{"formula": "RhSb2", "sg": "P21/c", "xc": "HSE06 + spin-orbit coupling", "electron mass in the lightest direction [m_e]": 0.21, "electron mass in the heaviest direction [m_e]": 1.1, "electron density of states mass [m_e]": 0.57, "effective density of conduction states at 300 K [per cm³]": 1.1e+19, "hole mass [m_e]": 0.32, "hole mass in the lightest direction [m_e]": 0.20}
{"formula": "orthorhombic SnCu2SeS2", "sg": "Cmc21, #36", "xc": "HSE06 + spin-orbit coupling", "electron mass in the lightest direction [m_e]": 0.11, "electron mass in the heaviest direction [m_e]": 0.15, "electron density of states mass [m_e]": 0.12, "effective density of conduction states at 300 K [per cm³]": 1e+18, "hole mass [m_e]": 0.74, "hole mass in the lightest direction [m_e]": 0.38}
{"formula": "hexagonal vanadium(IV) telluride", "sg": "P-6m2, #187", "xc": "HSE06", "electron mass in the lightest direction [m_e]": 1.2, "electron density of states mass [m_e]": 2.5, "effective density of conduction states at 300 K [per cm³]": 1e+20, "hole mass [m_e]": 0.58, "hole mass in the lightest direction [m_e]": 0.25, "hole mass in the heaviest direction [m_e]": 1.8}